C11H10N2 in P-1 / r2SCAN+rVV10 / stiffness matrix element C44: 5.8 GPa / stiffness matrix element C55: 3.3 GPa / stiffness matrix element C66: 7.3 GPa / stiffness matrix element C14: -1.0 GPa / stiffness matrix element C15: -0.7 GPa / stiffness matrix element C16: 0.6 GPa
orthorhombic Ca2PdAuAl4 in Amm2 / r2SCAN / stiffness matrix element C44: 39.3 GPa / stiffness matrix element C55: 37.4 GPa / stiffness matrix element C66: 71.4 GPa
monoclinic La6PTe5 in C2/m / r2SCAN+rVV10 / stiffness matrix element C11: 99.4 GPa / stiffness matrix element C12: 33.9 GPa / stiffness matrix element C13: 49.7 GPa / stiffness matrix element C22: 99.0 GPa / stiffness matrix element C23: 49.4 GPa / stiffness matrix element C33: 82.5 GPa
orthorhombic CaLaNi2In4 in Amm2 / r2SCAN / stiffness matrix element C44: 25.5 GPa / stiffness matrix element C55: 34.7 GPa / stiffness matrix element C66: 62.6 GPa
double perovskite Ba2DyNbO6 / r2SCAN / stiffness matrix element C11: 304 GPa / stiffness matrix element C12: 75.1 GPa / stiffness matrix element C44: 71.8 GPa
tetragonal Ir2TiAl in P4/mmm / r2SCAN / stiffness matrix element C11: 462 GPa / stiffness matrix element C12: 108 GPa / stiffness matrix element C13: 182 GPa / stiffness matrix element C33: 359 GPa / stiffness matrix element C44: 116 GPa / stiffness matrix element C66: 103 GPa
orthorhombic Ho3In5 in Cmcm / r2SCAN / stiffness matrix element C44: 18.4 GPa / stiffness matrix element C55: 24.8 GPa / stiffness matrix element C66: 34.4 GPa
monoclinic PrP5 in P2_1/m / r2SCAN / stiffness matrix element C46: -8.0 GPa